Simulation summary

According to r2SCAN+U, CuTlF<sub>3</sub> (space group I4/mcm, No. 140) has an energy above hull (E<sub>hull</sub>) of 0.0 meV atom⁻¹, a density ρ of 7.52 g/cc and a spin-orbit-corrected formation energy per atom of -1.898 eV per atom.
At the r2SCAN level, Sr5In4 (space group C2/m) shows an energy width ΔE of the hyperbolic window of 0.00 eV and an average interband dielectric loss factor ε″ over the 800–2500 nm band of 23.
According to r2SCAN+rVV10, CuK<sub>2</sub>Br<sub>4</sub> (space group P4/mmm, No. 123) has a shear modulus G of 8.4 GPa, an E-modulus of 20.9 GPa, a Poisson ratio (ν) of 0.25, a density ρ of 3.34 g/cc, an inverse volume compressibility of 13.9 GPa and an elastic anisotropy (universal index) of 0.37.
According to HSE06, the Li<sub>Ge</sub> defect (site 2 of 2) in 4H-Ge (12.5% Li) has a theoretical highest occupied to lowest unoccupied eigenvalue gap of 0.000 eV.
At the r2SCAN+rVV10 level, Bi4Po3Se3 (space group Cm) shows a mean atoms-in-molecules (AIM) basin volume for Bi of 26.7 Å^3, a mean atoms-in-molecules (AIM) basin volume for Po of 41.8 Å^3 and a mean atoms-in-molecules (AIM) basin volume for Se of 32.2 Å^3.
Experiment gives Ga2Te3 (α, F-43m) a formation enthalpy of -239 kJ/mol. According to r2SCAN+rVV10, Ga<sub>2</sub>Te<sub>3</sub> (space group P6<sub>1</sub>, No. 169) has a heat of formation of -0.37 eV per atom.
According to r2SCAN, Hf3O3N2 (space group Cm) (remark: signs depend on the cell's orientation) has a piezoelectric polarisation per unit strain, e<sub>11</sub> of -0.17 C/m², a piezoelectric polarisation per unit strain, e<sub>12</sub> of -0.30 C/m², a piezoelectric polarisation per unit strain, e<sub>13</sub> of -0.06 C/m², a piezoelectric polarisation per unit strain, e<sub>15</sub> of 0.01 C/m², a piezoelectric polarisation per unit strain, e<sub>24</sub> of -0.10 C/m² and a piezoelectric polarisation per unit strain, e<sub>26</sub> of -0.13 C/m².
At the r2SCAN level, Fe<sub>5</sub>ZnO<sub>8</sub> (space group F-43m, No. 216) shows an energy above hull (E<sub>hull</sub>) of 14 meV atom⁻¹, a cohesion energy of 5.04 eV per atom and a density ρ of 5.31 g/cc.